## Nb-V-Ga compound Nb4VGa3 in I4/mcm
r2SCAN results
unit cell volume: 518.0 Å³
number of formula units Z: 4
volume per atom: 16.19 Å³

## Ru-Co-Ni-Al compound RuCo2Ni2Al5 in Cm
r2SCAN results
volume of the unit cell: 240.3 Å³
number of formula units Z: 2
volume per atom: 12.02 Å³